{"formula": "CaHfTiPt2", "sg": "I-4m2", "xc": "PBEsol+DMFT", "electronic specific heat coefficient [mJ/(mol K²)]": 6.945}
{"formula": "Mo2NiRu", "sg": "P4/mmm", "xc": "r2SCAN", "energy above the ground-state hull [meV/atom]": 36, "E_coh [eV atom⁻¹]": 5.55, "total density of states (TDOS) at E_F [per eV per atom]": 0.65, "unrenormalised electronic heat capacity coefficient [mJ/(mol K²)]": 6.16, "D_calc [g/cm3]": 10.65}
{"formula": "La4ScAg5", "sg": "P4/mmm", "xc": "r2SCAN", "energy above the ground-state hull [meV/atom]": 28, "E_coh [eV atom⁻¹]": 3.65, "total density of states (TDOS) at E_F [per eV per atom]": 0.85, "unrenormalised electronic heat capacity coefficient [mJ/(mol K²)]": 20.1, "D_calc [g/cm3]": 7.27}
{"formula": "Zn2Ga2Sn", "sg": "I4/mmm", "xc": "r2SCAN", "energy above the ground-state hull [meV/atom]": 117, "E_coh [eV atom⁻¹]": 2.26, "total density of states (TDOS) at E_F [per eV per atom]": 0.36, "unrenormalised electronic heat capacity coefficient [mJ/(mol K²)]": 4.20, "D_calc [g/cm3]": 6.89, "spin-orbit-corrected formation energy per atom [eV atom⁻¹]": 0.119}